{"compound": "orthorhombic NaSi2N3", "space_group": "Cmc2_1", "method": "r2SCAN meta-GGA", "r.m.s. amplitude of vibration of nitrogen parallel to the a axis at 298 K [angstrom]": 0.064, "rms displacement u_rms of N along [010] at T = 298 K [angstrom]": 0.065, "rms vibrational amplitude of nitrogen in the c direction at 298 K [angstrom]": 0.064}
{"compound": "monoclinic CsAgPSe3", "space_group": "P2_1/c", "method": "r2SCAN+rVV10", "r.m.s. amplitude of vibration of phosphorus parallel to the a axis at 298 K [angstrom]": 0.130, "rms displacement u_rms of P along [010] at T = 298 K [angstrom]": 0.126, "rms vibrational amplitude of phosphorus in the c direction at 298 K [angstrom]": 0.127, "r.m.s. amplitude of vibration of selenium parallel to the a axis at 298 K [angstrom]": 0.154, "rms displacement u_rms of Se along [010] at T = 298 K [angstrom]": 0.155, "rms vibrational amplitude of selenium in the c direction at 298 K [angstrom]": 0.152}
{"compound": "monoclinic RbAuI3", "space_group": "C2/m", "method": "r2SCAN+rVV10", "r.m.s. amplitude of vibration of iodine parallel to the a axis at 298 K [angstrom]": 0.184, "rms displacement u_rms of I along [010] at T = 298 K [angstrom]": 0.190, "rms vibrational amplitude of iodine in the c direction at 298 K [angstrom]": 0.195}
{"compound": "orthorhombic Na3BeAlSi2O8", "space_group": "P2_12_12", "method": "r2SCAN meta-GGA", "r.m.s. amplitude of vibration of sodium parallel to the a axis at 298 K [angstrom]": 0.113, "rms displacement u_rms of Na along [010] at T = 298 K [angstrom]": 0.112, "rms vibrational amplitude of sodium in the c direction at 298 K [angstrom]": 0.110, "r.m.s. amplitude of vibration of beryllium parallel to the a axis at 298 K [angstrom]": 0.082, "rms displacement u_rms of Be along [010] at T = 298 K [angstrom]": 0.079, "rms vibrational amplitude of beryllium in the c direction at 298 K [angstrom]": 0.076}
{"compound": "orthorhombic BaAuSF", "space_group": "Cmme", "method": "r2SCAN meta-GGA", "r.m.s. amplitude of vibration of sulfur parallel to the a axis at 298 K [angstrom]": 0.117, "rms displacement u_rms of S along [010] at T = 298 K [angstrom]": 0.121, "rms vibrational amplitude of sulfur in the c direction at 298 K [angstrom]": 0.114, "r.m.s. amplitude of vibration of fluorine parallel to the a axis at 298 K [angstrom]": 0.113, "rms displacement u_rms of F along [010] at T = 298 K [angstrom]": 0.117, "rms vibrational amplitude of fluorine in the c direction at 298 K [angstrom]": 0.119}
{"compound": "monoclinic K2SrCeSe4", "space_group": "P2/m", "method": "r2SCAN+rVV10", "r.m.s. amplitude of vibration of potassium parallel to the a axis at 298 K [angstrom]": 0.144, "rms displacement u_rms of K along [010] at T = 298 K [angstrom]": 0.138, "rms vibrational amplitude of potassium in the c direction at 298 K [angstrom]": 0.129, "r.m.s. amplitude of vibration of strontium parallel to the a axis at 298 K [angstrom]": 0.095, "rms displacement u_rms of Sr along [010] at T = 298 K [angstrom]": 0.099, "rms vibrational amplitude of strontium in the c direction at 298 K [angstrom]": 0.115}
{"compound": "rhombohedral AlCrV2O6", "space_group": "R3", "method": "r2SCAN+U", "rms vibrational amplitude of aluminum in the c direction at 298 K [angstrom]": 0.062, "root-mean-square displacement of aluminum perpendicular to the c axis at 298 K [angstrom]": 0.059, "rms vibrational amplitude of chromium in the c direction at 298 K [angstrom]": 0.056, "root-mean-square displacement of chromium perpendicular to the c axis at 298 K [angstrom]": 0.054, "rms vibrational amplitude of vanadium in the c direction at 298 K [angstrom]": 0.059, "root-mean-square displacement of vanadium perpendicular to the c axis at 298 K [angstrom]": 0.056}
{"compound": "monoclinic CeSe2S", "space_group": "P2_1/m", "method": "r2SCAN+rVV10", "r.m.s. amplitude of vibration of cerium parallel to the a axis at 298 K [angstrom]": 0.098, "rms displacement u_rms of Ce along [010] at T = 298 K [angstrom]": 0.082, "rms vibrational amplitude of cerium in the c direction at 298 K [angstrom]": 0.110, "r.m.s. amplitude of vibration of selenium parallel to the a axis at 298 K [angstrom]": 0.121, "rms displacement u_rms of Se along [010] at T = 298 K [angstrom]": 0.132, "rms vibrational amplitude of selenium in the c direction at 298 K [angstrom]": 0.138}